Simulation summary

Calculations on ZnSe1−xTex (x = 0.8125)/InxGa1−xSb (x = 0.1875), coherently strained to (110)-oriented GaSb with HSE06 + SOC (remark: this method failed a lab check: barrier for electrons) yield a CBO (second layer − the first layer) of -0.306 eV.
Calculations on Gd3Y13O24 (C2) with r²SCAN yield a largest phonon frequency in the Brillouin zone of 606 cm^-1, a maximum ωLO(Γ) of 603 cm^-1, an average phonon frequency ⟨ω⟩ of 314 cm^-1, a Debye temperature from the mean phonon frequency of 603 K, a largest gap in the vibrational density of states (VDOS) of 33 cm^-1 and an E_ZPE of 58.4 meV/atom.